Simulation summary

B$_{2}$AsP [No. 122]
functional: r2SCAN+rVV10
net magnetic moment: 0.00 μB/formula unit

TiCo [No. 221]
functional: PBEsol
net moment m per formula unit: 0.68 μ_B

La$_{6}$BiO$_{12}$ [No. 148]
functional: r2SCAN
total magnetic moment per formula unit: 1.00 μB

RbNbS2 [P63/mmc]
functional: r2SCAN
total spin moment: 0.00 μB/formula unit

Cr$_{2}$OSeI$_{2}$ [No. 25]
functional: rev-vdW-DF2
remark: another spin order may be lower
magnetic moment per formula unit: 6.01 μB

HoInTe2 [R-3m]
functional: r2SCAN+rVV10
remark: 4f moments left out
net moment m per formula unit: 0.00 μ_B

Ta2VPt [Ama2]
functional: PBEsol
remark: the magnetic order is undecided
total spin moment per formula unit: 0.26 μB

CoNiTe$_{2}$O$_{2}$ [No. 99]
functional: LDA+U
remark: another spin order may be lower
net moment per formula unit: 3.70 μB

4H-BaMnO3 [P63/mmc]
functional: r2SCAN+U+rVV10
net moment per formula unit: 0.00 μB

Y$_{2}$ZnSn [No. 11]
functional: r2SCAN
magnetic moment per formula unit: 0.62 μB

C15 LuRh$_{2}$
functional: HSE06+D3
net moment: 0.00 μB/formula unit

NbTeICl2 [P2/c]
functional: r2SCAN+D4
magnetic moment: 0.00 μB per formula unit

ScRh$_{4}$Be$_{6}$ [No. 187]
functional: r2SCAN
magnetic moment: 0.00 μB/formula unit

LiAlSiO4 [I-4]
functional: r2SCAN
magnetic moment: 0.00 μB per formula unit

MgFeGeO$_{4}$ [No. 74]
functional: r2SCAN+U
total spin moment: 0.00 μB per formula unit

MnPSe$_{3}$ [No. 148]
functional: optB86b-vdW
remark: in its own antiferromagnetic order
total magnetic moment per formula unit: 0.00 μB